Ca-Ni-In compound CaNi4In2 (I4/mcm, #140) | r2SCAN | permittivity at 633 nm (ε1) -3.3 | permittivity at 633 nm (ε2) 14